DFT results

Within LDA, KS in Fm-3m (remark: doubtful: it includes the strain energy of another functional's geometry) is found to have an energy relative to the P-62m phase of 694.5 meV atom⁻¹.